Mn2Co4GaGe (space group R-3m)
functional: r2SCAN
Co–Ge nearest-neighbor distance: 2.44 Å
Mn–Co nearest-neighbor distance: 2.44 Å
Co–Ga nearest-neighbor distance: 2.47 Å

CoAsS (space group P213), electrons
functional: HSE06 with spin–orbit coupling
maximum PF/τ at 300 K: 16 ×10¹⁰ W/(m K² s)
maximum PF/τ at 600 K: 47 ×10¹⁰ W/(m K² s)
maximum PF/τ at 900 K: 75 ×10¹⁰ W/(m K² s)